First-principles data

compound & symmetry & case & method & binding energy below the Fermi energy [eV] & core-electron binding energy shift (ΔCEBE) [eV] & initial-state contribution to the core-level shift [eV] & screening contribution to the core-level shift [eV] \\
\hline
AuAl & Pnma & Au 4f core level, reference: gold, in space group 225 & DFT (r2SCAN) & 85.56 & 1.56 & 1.56 & 0.00 \\
A15 V$_3$Pd & - & Pd 3d level, reference: palladium, in space group 225 & DFT (r2SCAN) & 337.17 & 2.09 & 1.71 & 0.38 \\